Calculated properties

r2SCAN meta-GGA run on Sn₂Sc₆O (P-3m1) finished: unit cell volume (Z = 1) = 179.3 Å³, volume per atom = 19.92 Å³
PBE0 run on KRbF₄ (P4/nbm) finished: unit cell volume = 220.7 Å³, number of formula units Z = 2
MACE-MPA-0 (machine-learned potential) run on MoNbCo4 (F-43m) finished: unit cell volume = 297.6 Å³, number of formula units Z = 4
PBEsol+U+D3(BJ) run on ULi₄Cs₂O₆ (P-3m1) finished: unit cell volume = 180.4 Å³, number of formula units Z = 1